{"compound": "RbVNF3", "space_group": "P4mm", "method": "r2SCAN", "crystallographic density Dx [g/cm^3]": 3.51, "decomposition energy ΔEd (compound minus competing phases) [meV/atom]": 324, "atomization energy per atom [eV/atom]": 4.49}
{"compound": "VCaSiO5", "space_group": "P21/c, monoclinic", "method": "r2SCAN", "crystallographic density Dx [g/cm^3]": 3.66, "decomposition energy ΔEd (compound minus competing phases) [meV/atom]": -6, "atomization energy per atom [eV/atom]": 6.26}
{"compound": "A15 Mo3Ge", "method": "r2SCAN", "crystallographic density Dx [g/cm^3]": 9.91, "density of states at the Fermi energy [per eV per atom]": 0.49, "experimental value": "density 9.7 g/cm³ (cubic)"}
{"compound": "CaNH", "space_group": "R3m, rhombohedral", "method": "r2SCAN", "crystallographic density Dx [g/cm^3]": 2.71, "decomposition energy ΔEd (compound minus competing phases) [meV/atom]": 35, "atomization energy per atom [eV/atom]": 3.96}
{"compound": "Ba2LuBiO6 (barium lutetium bismuth oxide)", "space_group": "R-3, rhombohedral", "method": "r2SCAN", "crystallographic density Dx [g/cm^3]": 8.09, "decomposition energy ΔEd (compound minus competing phases) [meV/atom]": -98, "atomization energy per atom [eV/atom]": 5.45}
{"compound": "Li2SrTiSe4 (lithium strontium titanium selenide)", "space_group": "Fddd, orthorhombic", "system": "spin polarisation off", "method": "PBE", "crystallographic density Dx [g/cm^3]": 3.80, "atomization energy per atom [eV/atom]": 3.94}
{"compound": "MoS3 (molybdenum sulfide)", "space_group": "P-1, triclinic", "method": "HSE06+D3", "crystallographic density Dx [g/cm^3]": 4.07, "decomposition energy ΔEd (compound minus competing phases) [meV/atom]": 280}
{"compound": "AlEu2SiO6", "space_group": "P4/mmm, tetragonal", "method": "HSE06", "crystallographic density Dx [g/cm^3]": 7.49}
{"compound": "V-Fe-Be compound VFe2Be", "space_group": "Fm-3m, cubic", "method": "r2SCAN", "crystallographic density Dx [g/cm^3]": 6.98, "decomposition energy ΔEd (compound minus competing phases) [meV/atom]": 129, "atomization energy per atom [eV/atom]": 4.49, "density of states at the Fermi energy [per eV per atom]": 0.71}
{"compound": "BeBCN3", "space_group": "P1, triclinic", "method": "r2SCAN", "crystallographic density Dx [g/cm^3]": 2.19, "decomposition energy ΔEd (compound minus competing phases) [meV/atom]": -11, "atomization energy per atom [eV/atom]": 6.20}
{"compound": "Pb2CuMoO6 (lead copper molybdenum oxide)", "space_group": "P-1, triclinic", "method": "r2SCAN", "crystallographic density Dx [g/cm^3]": 6.51, "decomposition energy ΔEd (compound minus competing phases) [meV/atom]": 58, "atomization energy per atom [eV/atom]": 4.75}
{"compound": "Lu2BiO (lutetium bismuth oxide)", "space_group": "P4/nmm, tetragonal", "method": "HSE06", "crystallographic density Dx [g/cm^3]": 11.36}